First-principles data

According to r2SCAN+D3(BJ)-ATM, the cesium lutetium oxide CsLuO2 (space group #194) has a lowest optical phonon at the zone centre (negative if imaginary) of 35.44 cm⁻¹, a mean electronic relative permittivity of 3.945, a long-wavelength refractive index (mean over directions) of 1.986 and a birefringence (extraordinary less ordinary index) of -0.049.
At the HSEsol level, iron(III) phosphide (space group #109) (remark: doubtful) shows a lowest optical phonon at the zone centre (negative if imaginary) of 148.9 cm⁻¹.
According to HSE, IrO2 (space group P42/mnm) (-2% uniaxial strain along [100]) has a lowest optical phonon at the zone centre (negative if imaginary) of 191.4 cm⁻¹.
According to GGA-PBEsol, the scandium copper silicide ScCuSi (space group #194) (biaxially strained by +1.6% in the (0001) plane, cell otherwise fixed) has a lowest optical phonon at the zone centre (negative if imaginary) of -165.1 cm⁻¹.
According to PET-OMat-S (machine-learned potential), CrSbF6 (space group #148) (+1.5% [1-100]/[0001] shear strain) has a lowest optical phonon at the zone centre (negative if imaginary) of 38.64 cm⁻¹.
At the r2SCAN+rVV10 level, the zirconium niobium telluride ZrNb2Te6 (space group #162) shows a lowest optical phonon at the zone centre (negative if imaginary) of 80.42 cm⁻¹.
At the GGA-PBEsol level, barium silicofluoride (space group #225) (+4.5% (001) biaxial strain) shows a lowest optical phonon at the zone centre (negative if imaginary) of 45.50 cm⁻¹, a mean electronic relative permittivity of 1.774, a long-wavelength refractive index (mean over directions) of 1.332 and a birefringence (extraordinary less ordinary index) of 0.012.
At the PET-OMAD-S (machine-learned potential) level, Ag4TeO5 (space group #87) shows a lowest optical phonon at the zone centre (negative if imaginary) of 20.12 cm⁻¹.
According to PET-OMat-S+D3(BJ) (machine-learned potential), AsSeBr (space group #186) has a lowest optical phonon at the zone centre (negative if imaginary) of 19.72 cm⁻¹, a mean lattice thermal conductivity at 300 K of 2.784 W/(m K), a lattice thermal conductivity across the c axis at 300 K of 3.921 W/(m K), a lattice thermal conductivity along the c axis at 300 K of 0.510 W/(m K) and a mean lattice thermal conductivity at 300 K with a single isotope of each element of 2.799 W/(m K).
According to HSE, SrAg5 (space group P6/mmm) (+1.5% biaxial strain in the (11-20) plane) has a lowest optical phonon at the zone centre (negative if imaginary) of 46.23 cm⁻¹.
At the MACE-MPA-0 (machine-learned potential) level, intermetallic SrMgInZn (space group #160) shows a lowest optical phonon at the zone centre (negative if imaginary) of 81.38 cm⁻¹.
At the GGA-PBEsol level, Sr3CuAg2As3 (space group R32) (at 4 GPa) shows a lowest optical phonon at the zone centre (negative if imaginary) of 70.04 cm⁻¹.